Calculated properties

## Ti₂NH(101̄2) surface (space group P3m1)
r²SCAN results
specific surface energy: 2.19 J/m²

## ScVO₄ (space group Cmcm), F_O, Wyckoff position 8f (0, 0.24, 0.04)
HSE06 results
(1+/0) charge transition level above the VBM: 2.97 eV
(1+/0) charge transition level below the CBM: 1.66 eV
(0/1-) charge transition level above the VBM: 4.44 eV
(0/1-) charge transition level below the CBM: 0.19 eV